Computed values

Ba2ScV3O11 (P21/c); DFT (r2SCAN); hole mass (along b): 2.8 m_e
TiRh7 (Fm-3m), biaxially strained by +1% in the (110) plane; DFT-PBEsol (remark: doubtful: the k-mesh, or the interpolation on it, may be too coarse); density of states within about 0.2 eV of the Fermi level: 0.883 states/eV per atom
C7H5Cl2N3 (P-1); r2SCAN+rVV10; energy above hull: 388 meV/atom; cohesive energy: 4.81 eV/atom; density: 1.71 g/cm³
GdO(IO3) (Pca21); r2SCAN+rVV10 shifted to the HSE06 gap; refractive index at long wavelengths: 2.10; electronic permittivity: 4.40; refractive index at 589 nm: 2.15; birefringence at long wavelengths: 0.053; birefringence at 589 nm: 0.061; Abbe number: 28
VMoSe4 (P-6m2); r2SCAN + spin-orbit coupling; magnetic anisotropy constant: -0.51 MJ/m³; magnetic anisotropy energy: -0.39 meV per magnetic atom; spin magnetisation: 0.09 T
BaAmO3 (C2/c); r2SCAN shifted to the HSE06 gap; calculated onset above band gap: 0.23 eV; onset of direct absorption at 10 per μm: 2.76 eV; direct absorption at 589 nm: 0.00 per μm; efficiency of an ideal solar cell 0.5 μm thick by direct absorption: 7.6 %
CaYPd8B2 (P6/mmm); DFT (r2SCAN); states at the Fermi level: 0.25 per eV per atom
YCuPO (P4/nmm); DFT (r2SCAN); states at the Fermi level: 0.34 per eV per atom
ScAl2Ga6 (P6/mmm); DFT (r2SCAN) (remark: doubtful: two programs disagree under PBEsol); mean distance to the nearest neighbour: 2.662 Å; lattice constant a: 7.703 Å; mean distance from the Ga site to its 3 nearest neighbours: 2.568 Å
NaLiRaSnSe4 (I-4), biaxially strained by -2.4% in the (001) plane; mTASK; median energy of the optical transitions: 7.656 eV
Tl3Bi2Cl9 (P321); r2SCAN+rVV10; energy above hull: 57 meV/atom; cohesive energy: 2.92 eV/atom; density: 5.12 g/cm³; formation energy with spin-orbit coupling: -1.111 eV/atom
Ca3Fe2O7 (Cmc21), Ca/Fe site exchange, charge: 0; r2SCAN+U; energy to exchange two nearby atoms: 2.46 eV
Mg4B6O13 (I-43m), hole carriers; r2SCAN + spin-orbit coupling (remark: The holes are so heavy that they may hop rather than move in bands, which the calculation assumes); Seebeck coefficient at 600 K (doping 1e+18 per cm³): 865 μV/K; Seebeck coefficient at 600 K (doping 1e+19 per cm³): 666 μV/K; Seebeck coefficient at 600 K (doping 1e+20 per cm³): 468 μV/K; Seebeck coefficient at 600 K (doping 1e+21 per cm³): 268 μV/K
CdS (R3m); r2SCAN + spin-orbit coupling; undoped conductivity over relaxation time (900 K): 0.00026 ×10¹⁸ per Ω m s
Li4ZnMnO6 (C2); r2SCAN+U; mean Bader basin volume (Li): 2.9 Å³; mean Bader basin volume (Zn): 7.4 Å³; mean Bader basin volume (Mn): 6.5 Å³; mean Bader basin volume (O): 12.8 Å³
Mg5CrS6 (C2/m), (131) surface plane, outermost layer Mg5CrS6, subsurface Mg5CrS6, from the bulk band edges; hybrid DFT (HSE06); surface ionization energy: 4.5 eV